| crystal | symmetry | functional | absorption of a small sphere in water (400 to 700 nm) [μm²/μm³] | absorption of a small sphere in water (700 to 1350 nm) [μm²/μm³] |
|---|---|---|---|---|
| B$_2$Fe$_5$Zr | #71 | DFT-r2SCAN | 14 | 4.2 |
| Gd$_2$Pt | #62 | DFT-r2SCAN | 21 | 5.9 |